First-principles data

Ac2AlN3 (Cmce) was studied in DFT-r2SCAN, where its energy above hull equals 0.0 meV/atom, its cohesive energy equals 5.61 eV/atom, its density equals 8.54 g/cm³ and its formation energy with spin-orbit coupling equals -1.442 eV/atom.
rhombohedral AcCo₂O₆Pa (R-3) was studied in r2SCAN+U, where its energy above hull equals 134 meV/atom, its density equals 7.21 g/cm³ and its formation energy with spin-orbit coupling equals -2.793 eV/atom.